r2SCAN predicts that orthorhombic Sr2IrO3 (space group Immm) has a mean Bader basin volume (Sr) of 16.2 Å³, a mean Bader basin volume (Ir) of 18.4 Å³ and a mean Bader basin volume (O) of 13.3 Å³.
r²SCAN+rVV10 predicts that triclinic C7H12AgBrN2O7S (space group P-1) has a mean Bader basin volume (Br) of 37.6 Å³.